First-principles data

compound	symmetry	method	volume of the unit cell (8 atoms) [Å³]
orthorhombic AgCa₂Sn	#38	GGA-PBEsol	214.2